Ga-site Ge (next to 1 As, 3 In and 3 Li) in trigonal Li2InGa2As [P3m1] (1 out of 12) was studied in PBEsol, where its electronic density of states near the Fermi level (within about 0.4 eV) equals 0.277 states/eV per atom.

Within r2SCAN, orthorhombic YPtIn4 [Cmcm] is found to have a crystal density of 8.93 g cm⁻³, an energy above the lowest-energy combination of other phases of 39 meV atom⁻¹, a crystal binding energy relative to isolated atoms of 3.83 eV atom⁻¹ and an electronic density of states at the Fermi level N(EF) of 0.23 per eV per atom.

hexagonal Tb3NiAl5 [P-62m] was studied in r2SCAN, where its modulus of rigidity (G) equals 63 GPa and its E-modulus equals 153 GPa.

Within r2SCAN, triclinic Rb2KTaSe4 [P-1] is found to have a theoretical smallest direct band-gap energy Eg,dir of 2.69 eV.

Within HSE06, trigonal K2Ba2Te2O9 [P-3m1] is found to have a magnetic moment per atom of 0.00 μB/atom.

Within r²SCAN+U+rVV10, monoclinic KMnO2 [P21/m] is found to have a crystal density of 3.99 g cm⁻³.

Within r2SCAN, monoclinic Zr2CoGe2 [C2/m] is found to have a modulus of rigidity (G) of 85 GPa and an E-modulus of 213 GPa.

AgI-IV was studied in derived from our DFT code (HSE06+D3) and from r²SCAN's bands fitted to HSE06's (with spin-orbit coupling), where its theoretical band gap including spin-orbit coupling equals 1.94 eV. Experiment gives AgI (phase not stated) a band gap of 2.8 eV (298 K).

FeBr2·2H2O [Cm] was studied in r²SCAN+U+rVV10, where its crystal density equals 3.08 g cm⁻³.

Within PET-OMat-S (machine-learned potential), tetragonal ScInN2 [P4/mmm] is found to have a formation energy from the elements of -0.79 eV atom⁻¹.

Within r²SCAN+rVV10, α-TeO2 [P41212] is found to have a frequency of the lowest-lying optical mode of 59 1/cm, a wavenumber of the highest vibrational mode at the Brillouin zone center with TO–LO splitting of 800 1/cm and a total hyperbolic bandwidth of 281 1/cm.

monoclinic LuCBr [C2/m] (compare: mixture) was studied in BEEF-vdW, where its energy of formation ΔEf at the BEEF-vdW level equals -1.021 eV atom⁻¹, its BEEF-vdW ensemble standard deviation of the formation energy equals 0.111 eV atom⁻¹, its uncertainty in the energy above the competing-phase mixture equals 23 meV atom⁻¹ and its ensemble probability of stability against decomposition into its competing phases equals 0.0 %.

Within PBEsol, tetragonal YNb2Rh2 [I4/mmm] is found to have an average volume per atom of 17.8 Å³/atom.

diamond (C), doped with 10^20.05 cm⁻³ B, grown at 1700 °C with 10^−1 bar of hydrogen, annealed at 600 °C was studied in VASP (PBEsol) (remark: hydrogen from H2 or its compound with the anion, whichever gives it the lower chemical potential), where its log10 p (cm^-3) equals 19.57 and its supersaturation of the dopant equals -0.261 eV.

Within r²SCAN+rVV10, LiScSe2 [P3m1] is found to have a theoretical band-gap energy of 1.76 eV.

Within r2SCAN, monoclinic Li5CoN3 [C2/m] is found to have a highest magnetic moment on any atom of 2.42 μB, a volume magnetization μ0M of 0.00 T and a lowest energy among non-FM spin configurations, referenced to FM of -159 meV per magnetic atom.

tetragonal Nb2HfCN2 [I4/mmm] was studied in PBEsol, where its lowest zone-center optical phonon frequency (negative if imaginary) equals 123.0 1/cm.

Within PET-OMat-S+D3(BJ) (machine-learned potential), a two-dimensional crystal of hexagonal InGaSe2 [P63mc] (1-layer slab) is found to have a cleavage energy Ecl of 0.30 J/m².

cubic ReFe4Ru7Ga4 [P-43m] was studied in r2SCAN, where its crystal density equals 10.96 g cm⁻³, its energy above the lowest-energy combination of other phases equals 39 meV atom⁻¹, its crystal binding energy relative to isolated atoms equals 5.28 eV atom⁻¹ and its electronic density of states at the Fermi level N(EF) equals 0.55 per eV per atom.

Within PBEsol, tetragonal CaPdBN [P4/nmm] is found to have a ρ(300 K) of 58.0 uOhm cm.

Li3InCl6 [C2] was studied in r2SCAN, where its crystal density equals 2.63 g cm⁻³, its energy above the lowest-energy combination of other phases equals 11 meV atom⁻¹ and its crystal binding energy relative to isolated atoms equals 3.28 eV atom⁻¹.

Within r2SCAN, monoclinic LaFe3Ge [Cm] is found to have a theoretical band-gap energy of 0.00 eV.

layered perovskite Sr2MoO4 [I4/mmm] was studied in r2SCAN, where its formation energy from the elements equals -2.75 eV atom⁻¹.

tetragonal Ta3Ru2W [P4/mmm] was studied in PBEsol, where its product of resistivity and electron mean free path in the ab plane equals 10.78 10⁻¹⁶ Ω m², its product of resistivity and electron mean free path along the c direction equals 22.60 10⁻¹⁶ Ω m², its νH equals 0.344, its isotropic aggregate VP equals 4.928 km/s, its transverse wave speed cT in a polycrystalline solid equals 2.404 km/s and its Debye temperature from elastic wave velocities equals 320.1 K.